Simulation summary

Q: What does DFT-r2SCAN give for TiAl3 in #139?
A: The unit cell volume (32 atoms) is 497.9 Å³.